{"compound": "AlN", "space_group": "F-43m", "system": "electron carriers", "method": "r²SCAN+SOC", "Seebeck coefficient (1e+18 cm⁻³ doping, 300 K) [μV/K]": -464, "Seebeck coefficient (1e+19 cm⁻³ doping, 300 K) [μV/K]": -269, "Seebeck coefficient (1e+20 cm⁻³ doping, 300 K) [μV/K]": -103, "Seebeck coefficient (1e+21 cm⁻³ doping, 300 K) [μV/K]": -25}